La3Au3Bi2Sb2 in I213, temperature: 900, bands: hse06, doping: 20 by Boltzmann transport with scattering in proportion to the density of states (r²SCAN's bands fitted to HSE06's, without spin-orbit coupling) => thermopower at 900 K for electron doping of 10²⁰ cm⁻³ in the DOS scattering model -163 uV/K, p-type Seebeck coefficient S (10²⁰ cm⁻³, 900 K, DOS-proportional scattering) 300 uV/K